DFT results

1. GeSiS4 in No. 82, point defect S_Ge: r2SCAN with HSE06 band edges emission linewidth at 300 K for hole capture by the -1 charge state 0.50 eV
2. Rb2Fe2O(AsO4)2 in No. 62: r2SCAN+U m_e* 2.90 m_0
3. YTiCu3Pd3 in Pm: HSE06 ΔE_f -0.50 eV atom⁻¹
4. Ba2Pd4AuGe3 in No. 115: r²SCAN (remark: metallic, and in good metals electrons carry most of the heat) bulk-to-shear modulus ratio 4.53, P-wave velocity V_P 3.61 km s⁻¹, transverse wave speed c_T 1.49 km s⁻¹, average sound speed v_avg 1.69 km s⁻¹, θ_Debye 181 K, minimum lattice contribution to the thermal conductivity 0.48 W/m·K
5. BaLaCuTeS2 in No. 63: HSE06+SOC 900 K intrinsic carrier concentration 4e+15 cm^-3
6. Ca2PtP in Amm2: r²SCAN Fermi-level density of states g(E_F) in the presence of SOC 0.55 per eV per atom, SOC-corrected cohesive energy 4.26 eV atom⁻¹
7. La2RhPd in P21/m: r²SCAN ⟨ε_2^inter⟩ (800–2500 nm) 20
8. CaRh2GaSn in No. 129: r²SCAN bare Drude plasma energy 3.83 eV, minimum unscreened plasma energy over polarizations 3.24 eV, lowest plasmon energy 13.19 eV, negative of the ratio of the real to the imaginary part of the permittivity at 633 nm 0.29, opaque-surface solar absorptance α_sol 39 %, VLT (10 nm film) 30 %
9. C4Cl6 in No. 166, external pressure of 4.5 GPa: HSE06+BSE lowest direct exciton binding energy 1.445 eV, energy of the first bright exciton 4.452 eV, real part of the complex refractive index at 589 nm with excitonic effects 1.951
10. Ni2Cu5Zn5 in C2/m: r²SCAN volume-normalized absorption cross section of a small nanosphere in water (400–700 nm) 21 μm²/μm³, volume-normalized absorption cross section of a small nanosphere in water (700–1350 nm) 3.5 μm²/μm³
11. Nb2MoAl in No. 131: r²SCAN ΔE_f -0.24 eV atom⁻¹
12. BiUTe in No. 129: r2SCAN+rVV10 site-projected magnetic moment of U 2.72 Bohr magnetons, site-projected magnetic moment of Te -0.06 Bohr magnetons
13. Ba3YRu2O9 in P63/mmc: r²SCAN bulk modulus 130 GPa
14. Ba6S5Te in No. 12, neutral point defect V_S (site 3 of 3), 36 atoms per supercell: r²SCAN average displacement of first-nearest-neighbor atoms away from the defect site 0.120 Å, max. displacement of host atoms 0.146 Å
15. FeCu2Ga3 in No. 123: LDA average volume per atom 12.3 Å³ per atom
16. tetragonal CuAl2 (110) on top of cubic CsBr (110): r2SCAN+rVV10 with HSE06 band edges (remark: this method failed a lab check: a barrier's change between two metals on one substrate) Schottky barrier Φ_n 2.17 eV, Schottky barrier Φ_p 3.40 eV
17. P42/mnm SnO2(101) on I41/amd ZrSiO4(110): r2SCAN+rVV10 with HSE06 band edges band offset VBM(SnO2) − VBM(ZrSiO4) 0.06 eV, band offset CBM(SnO2) − CBM(ZrSiO4) -3.58 eV
18. Sr2PuBr6 in C2/m: HSE06 calculated minimum direct energy gap 1.46 eV
19. YSc4Pt5 in P4/mmm: r²SCAN (ρλ)_max (worst transport axis) 34.3 ×10⁻¹⁶ Ω m²
20. SrCa2GeN in No. 123: r²SCAN ΔE_f -0.78 eV atom⁻¹
21. CoAu2Te5 in No. 187: r2SCAN+rVV10 average volume per atom 26.3 Å³ per atom
22. MnGe2Te2F2 in No. 115: r²SCAN largest on-site spin moment (sphere-integrated) 4.25 Bohr magnetons
23. InB3N2P2 in Pmm2, -3% biaxial strain in the (010) plane: r2SCAN+rVV10 longest N–X distance (X = first-shell neighbor) 1.619 Å, strain along the (010) plane normal 0.369 %
24. C10H16CaCuO10 in No. 2: HSE06 calculated energy band gap of an isolated layer 4.18 eV